Computed values

MoB₄ (molybdenum tetraboride) (Immm)
functional: PBEsol
conventional cell volume (Z = 2): 83.71 Å³

rock salt lead selenide
functional: GFN1-xTB (tight binding)
conventional cell volume: 208.0 Å³
number of atoms in the cell: 8
volume per atom: 26.00 Å³

CoNiAl₂ (P4/mmm)
functional: SevenNet-0 (machine-learned potential)
conventional cell volume (4 atoms): 47.37 Å³
volume per atom: 11.84 Å³

CdGeO₃ (cadmium metagermanate) (R-3c)
functional: PBEsol
conventional cell volume (hexagonal axes): 312.1 Å³
number of atoms in the cell: 30